Simulation summary

formula & space group & system & theory & result \\
\hline
orthorhombic TaRhPdAg & Pmmm & - & LDA & DOS within ~0.2 eV of E_F 1.116 states/eV per atom; mean magnitude of the group velocity on the Fermi surface 2.665 10⁵ m/s \\
CsCl-type NiAl & - & uniaxial [110] strain of -2% & revTPSS & DOS within ~0.2 eV of E_F 0.411 states/eV per atom; mean magnitude of the group velocity on the Fermi surface 7.010 10⁵ m/s; ΔE vs. the undeformed cell 4.046 meV atom⁻¹; applied uniaxial stress (σ > 0 for tension) -5.191 GPa \\
AlB2-type ZrB2 & - & (10-10) in-plane biaxial strain of -1% & r²SCAN & DOS within ~0.2 eV of E_F 0.098 states/eV per atom; ΔE vs. the undeformed cell 3.997 meV atom⁻¹; mean biaxial stress (tension positive) -6.341 GPa \\
orthorhombic PtAsTe & Pmn2_1 & - & r2SCAN+SOC & DOS within ~0.2 eV of E_F 0.517 states/eV per atom \\